Computed values

* orthorhombic erbium oxyfluoride (ErOF) in Pnma, sodium interstitial: the study of a defect (r2SCAN, against HSE06's band edges, with one trapped carrier's self-interaction removed) formation energy of the defect with the Fermi level at mid-gap, under growth conditions that favour it 2.88 eV, interstitial incorporation energy of sodium from its elemental phase, with the Fermi level at the centre of the band gap 2.88 eV
* monoclinic Bi25VO40 in C2, hydrogen interstitial: the study of a defect (r2SCAN, against HSE06's band edges) formation energy of the defect with the Fermi level at mid-gap, under growth conditions that favour it -0.39 eV
* trigonal SrPdTeO6 in P312, antimony substitutional on palladium: the study of a defect (r2SCAN, against HSE06's band edges, with one trapped carrier's self-interaction removed) formation energy of the defect with the Fermi level at mid-gap, under growth conditions that favour it -0.72 eV
* α-Ga4GeO8, iridium substitutional on germanium: the study of a defect (r2SCAN, against HSE06's band edges) formation energy of the defect with the Fermi level at mid-gap, under growth conditions that favour it 0.63 eV
* calciotantite (CaTa4O11), molybdenum substitutional on tantalum: the study of a defect (r2SCAN, against HSE06's band edges) formation energy of the defect with the Fermi level at mid-gap, under growth conditions that favour it 0.08 eV
* monoclinic Sn3WO6 in C2/c, bromine interstitial: the study of a defect (r2SCAN+rVV10, against HSE06's band edges) formation energy of the defect with the Fermi level at mid-gap, under growth conditions that favour it 1.98 eV, midgap interstitial formation energy E_form relative to the elemental phase 0.74 eV
* cubic MgSc2O4 in Fd-3m, hydrogen interstitial: the study of a defect (r2SCAN, against HSE06's band edges) formation energy of the defect with the Fermi level at mid-gap, under growth conditions that favour it 1.12 eV
* monoclinic MgCdBe2S4 in Pc, phosphorus substitutional on sulfur: the study of a defect (r2SCAN, against HSE06's band edges) formation energy of the defect with the Fermi level at mid-gap, under growth conditions that favour it 1.17 eV
* monoclinic MgGaGeN3 in Cm, carbon substitutional on nitrogen: the study of a defect (r2SCAN, against HSE06's band edges) formation energy of the defect with the Fermi level at mid-gap, under growth conditions that favour it 2.27 eV
* orthorhombic C2N2Se in Cmce, antimony substitutional on selenium: the study of a defect (r2SCAN+rVV10, against HSE06's band edges) formation energy of the defect with the Fermi level at mid-gap, under growth conditions that favour it 1.06 eV
* trigonal thallium pyrovanadate (Tl4V2O7) in P-3m1, thallium vacancy: the study of a defect (r2SCAN, against HSE06's band edges, with one trapped carrier's self-interaction removed) formation energy of the defect with the Fermi level at mid-gap, under growth conditions that favour it 0.11 eV
* orthorhombic Cu2BeSiTe4 in Pmn21, hydrogen interstitial: the study of a defect (r2SCAN, against HSE06's band edges) formation energy of the defect with the Fermi level at mid-gap, under growth conditions that favour it 1.49 eV